First-principles data

We ran r2SCAN meta-GGA on the Mn-Pd-In compound Mn$_2$Pd$_9$In (space group P4/mmm) and found that its d ln M/d ln V is 0.24 and its incompressibility K is 162 GPa.
When the Ti-V-Ir compound Ti$_2$V$_2$Ir (space group I4/mmm) is calculated with r2SCAN meta-GGA, the d ln M/d ln V is 9.04 and the incompressibility K is 161 GPa.
We ran r2SCAN meta-GGA on the Pd-Ag compound Pd$_3$Ag (space group Cmmm) and found that its d ln M/d ln V is 5.45 and its incompressibility K is 160 GPa.
We ran r2SCAN meta-GGA on Mo2Ni3P (space group P63/mmc) and found that its d ln M/d ln V is 1.21 and its incompressibility K is 271 GPa.